Calculated properties

When the Be_As defect in alpha-As2Se3 is calculated with r²SCAN+rVV10, against HSE06's band edges, the E_A − E_V is 0.48 eV, the deepest defect transition level, from the nearer of the VBM and CBM is 0.48 eV, the defect emission peak energy is 1.24 eV and the classical capture barrier is 1.39 eV. When the F_i defect in Cu2HgSnTe4 [I-42m] is calculated with a hydrogen-like model (on r²SCAN's band mass) (remark: a hydrogen-like estimate), the E_A − E_V is 0.06 eV and the deepest defect transition level, from the nearer of the VBM and CBM is 0.06 eV. We ran a hydrogen-like model (on r²SCAN+rVV10's band mass) on the Cd_In defect in InGa2Te3 [C2/m] (remark: a hydrogen-like estimate) and found that its E_A − E_V is 0.17 eV and its deepest defect transition level, from the nearer of the VBM and CBM is 0.17 eV. We ran a hydrogen-like model (on r²SCAN+rVV10's band mass) on Sb on S's site in 2H-WS2 [P63/mmc] (remark: a hydrogen-like estimate) and found that its E_A − E_V is 0.09 eV and its deepest defect transition level, from the nearer of the VBM and CBM is 0.09 eV.